Calculated properties

When Ac₃MnO₉Zn₂ (space group P-3m1, #164) is calculated with r²SCAN+U, the energy above hull is 35 meV/atom, the states at Fermi level is 0.10 per eV per atom, the unenhanced Sommerfeld coefficient is 3.6 mJ/(mol K²), the density is 9.07 g/cm³ and the formation energy with spin-orbit coupling is -2.767 eV/atom. We ran PBEsol+DMFT on LaNiRhSbSn (space group P4/nmm, #129) (under biaxial strain of -1% in the (100) plane) and found that its electronic heat capacity coefficient γ is 7.910 mJ/(mol K²). When the AgCoCu₂ (11-20) surface (space group R3m, #160) (t_film = 3.9 Å) is calculated with PBEsol+DMFT, the electronic heat capacity coefficient γ is 69.32 mJ/(mol K²). When CaCuO₂ (space group Cmcm, #63) is calculated with r2SCAN, the vibrational entropy (100 K) is 19.6 J/(mol K), the vibrational entropy (200 K) is 56.0 J/(mol K), the vibrational entropy (298 K) is 86.0 J/(mol K), the vibrational entropy (600 K) is 148.4 J/(mol K) and the vibrational entropy (1000 K) is 197.6 J/(mol K). When Ag₃CuNi (space group Cm, #8) (at 8 gigapascals) is calculated with PBEsol+DMFT, the electronic heat capacity coefficient γ is 7.620 mJ/(mol K²). We ran r²SCAN+rVV10 on STeZr (space group C2/m, #12) and found that its energy above hull is 2 meV/atom, its cohesive energy is 5.28 eV/atom, its states at Fermi level is 0.04 per eV per atom, its unenhanced Sommerfeld coefficient is 0.30 mJ/(mol K²), its density is 5.07 g/cm³ and its formation energy with spin-orbit coupling is -1.422 eV/atom. We ran r2SCAN on AgAu₄Mg₂Zn (space group P4/mmm, #123) and found that its energy above hull is 4 meV/atom, its cohesive energy is 3.07 eV/atom, its states at Fermi level is 0.25 per eV per atom, its unenhanced Sommerfeld coefficient is 4.80 mJ/(mol K²), its density is 12.37 g/cm³ and its formation energy with spin-orbit coupling is -0.395 eV/atom. We ran r²SCAN+rVV10 on IK₃O (space group Pm-3m, #221) and found that its isochoric heat capacity (50 K) is 58.0 J/(mol K), its isochoric heat capacity (100 K) is 92.5 J/(mol K), its isochoric heat capacity (200 K) is 114.0 J/(mol K), its isochoric heat capacity (298 K) is 119.5 J/(mol K), its isochoric heat capacity (600 K) is 123.5 J/(mol K) and its isochoric heat capacity (1000 K) is 124.0 J/(mol K). When Br₈CsHgPb₂ (space group P-1, #2) is calculated with r²SCAN+rVV10, the energy above hull is 50 meV/atom, the cohesive energy is 2.61 eV/atom, the states at Fermi level is 0.04 per eV per atom, the unenhanced Sommerfeld coefficient is 1.2 mJ/(mol K²), the density is 5.79 g/cm³ and the formation energy with spin-orbit coupling is -0.935 eV/atom. When amorphous Si37Al33La30 oxide is calculated with r²SCAN+rVV10 (remark: a learned potential made the glass), the vibrational entropy at 300 K is 2.12 k_B per atom and the zero-point energy is 84.9 meV/atom. We ran PBEsol on BMg (space group R-3m, #166) and found that its entropy at 298.15 K is 30.06 J/(mol K). We ran first-order quasi-harmonic phonons in HSE06 (with r²SCAN's k-mesh correction) on Cu₅Sn (space group F-43m, #216) and found that its mean linear thermal expansion at 300 K by HSE06 is 25.4 10⁻⁶/K, its mean Grüneisen parameter at 300 K by HSE06 is 2.79, its thermal pressure coefficient at 300 K by HSE06 is 8.00 MPa/K, its Reuss bulk modulus at 300 K by HSE06 is 96.1 GPa, its heat capacity at constant pressure at 300 K by HSE06 is 154.8 J/(mol K) and its volume at 300 K with vibrations by HSE06 is 14.23 Å³ per atom. When Co₃In₆Ni (space group Cm, #8) (double counting: fixed, bands: pbesol, kelvin: 600) is calculated with PBEsol+DMFT at 600 K with a fixed double counting, the magnetic ions' share of the states at the poorer edge of the gap by DMFT, taken as 0 if there is no gap or a wide band sets it is 0.00 % and the electronic heat capacity coefficient by DMFT is 38 mJ/(mol K²). We ran r2SCAN on ScTi (space group Pmmn, #59) and found that its energy above hull is 78 meV/atom, its cohesive energy is 4.28 eV/atom, its states at Fermi level is 0.92 per eV per atom, its unenhanced Sommerfeld coefficient is 4.32 mJ/(mol K²) and its density is 3.69 g/cm³. When Ag₃Sn in which copper replaces 5 of 18 silver atoms is calculated with r2SCAN (remark: it fails the test of stability), the volume change on forming from the elements is -5.82 %, the heat of formation is 0.0325 eV/atom and the energy above competing phases is 0.056 eV/atom. When AgAu₂BaZn (space group I-4m2, #119) is calculated with r2SCAN, the energy above hull is 69 meV/atom, the cohesive energy is 3.10 eV/atom, the states at Fermi level is 0.46 per eV per atom, the unenhanced Sommerfeld coefficient is 5.40 mJ/(mol K²), the density is 9.86 g/cm³ and the formation energy with spin-orbit coupling is -0.458 eV/atom.